Simulation summary

VSr3Br8 [C222]
functional: r2SCAN+U+rVV10
heat of formation: -2.03 eV per atom

Mo3Si5C8 [P3m1]
functional: DFT (r2SCAN)
heat of formation: 0.09 eV per atom

AlMg2Cu3O8 [P4_332]
functional: r2SCAN+U
heat of formation: -1.78 eV per atom

Ca3SbIBr2 [P4/mmm]
functional: optB88-vdW
heat of formation: -1.89 eV per atom

NbTiCu6S8 [P-4m2]
functional: DFT (r2SCAN)
heat of formation: -0.73 eV per atom

GaPtS [P2_1]
functional: DFT (r2SCAN)
heat of formation: -0.60 eV per atom

SnZnCuCrVMg [C2/m]
functional: DFT (r2SCAN)
heat of formation: -0.05 eV per atom

Hg6Si2O7 [C2/m]
functional: r2SCAN+rVV10
heat of formation: -1.44 eV per atom

Sn3Cu2Sc [P6/mmm]
functional: r2SCAN+SOC
heat of formation: 0.19 eV per atom

ErTl2F5 [Immm]
functional: DFT (r2SCAN)
heat of formation: -3.18 eV per atom

Al2NiHf6 [P-62m]
functional: PET-OMat-S (machine-learned potential)
heat of formation: -0.32 eV per atom

TlSeS [C2]
functional: r2SCAN+rVV10
heat of formation: -0.19 eV per atom

Ag3PS4 [Pmn2_1]
functional: DFT (LDA)
heat of formation: -0.27 eV per atom

PtS [R3m]
functional: RPA@r2SCAN
heat of formation: -0.10 eV per atom
experiment: PtS (cooperite, P42/mmc): formation enthalpy -81.6 kJ/mol

Pd2LaGe [Pnma]
functional: DFT (r2SCAN)
heat of formation: -0.91 eV per atom

ReTa4S10 [Cm]
functional: r2SCAN+rVV10
heat of formation: -1.20 eV per atom

Cs3RbTe2 [P-4m2]
functional: PBEsol+D3(BJ)
heat of formation: -1.02 eV per atom

CuRa2O2Cl [R-3m]
functional: r2SCAN+rVV10
heat of formation: -2.26 eV per atom